| crystal | symmetry | experiment | method | result |
|---|---|---|---|---|
| OsInBaO$_6$ | P312 | - | r²SCAN | energy above hull (E$_{hull}$) 75 meV/atom; cohesive energy E$_c$ 5.04 eV/atom; theoretical density 6.24 g/cm^3; formation enthalpy with spin-orbit coupling -1.751 eV/atom |
| CaO$_2$ | Immm | CaO2 (I4/mmm): density = 3.23 g/cm³ | r²SCAN | energy above hull (E$_{hull}$) 21 meV/atom; cohesive energy E$_c$ 4.73 eV/atom; theoretical density 3.14 g/cm^3 |